* LuSeCl (Pmmn, no. 59): derived from perturbation theory for the dielectric response (r²SCAN) difference between the two largest principal indices 0.161